Computed values

Crystal, Symmetry, Functional, Remark, Total magnetic moment [μB/formula unit]
NaBaP, "P63/mmc, No. 194", r²SCAN+rVV10, -, 0.00
CaV3O4, "Pmma, No. 51", r²SCAN+U, -, 0.00
Ni5Si, "Cmmm, No. 65", r²SCAN, -, 1.76
CoRuPt2Ni3, "Imm2, No. 44", HSE, doubtful: the cell isn't fully relaxed; another spin order may be lower, 7.64
Mg2BeC, "P63/mmc, No. 194", r²SCAN, -, 0.00
CsAu2TaSe4, P2, r²SCAN, -, 0.00
Li2Ti3Br8, "P3m1, No. 156", r²SCAN, -, 0.00
lacunar spinel GaNb4S8, -, r²SCAN, -, 0.00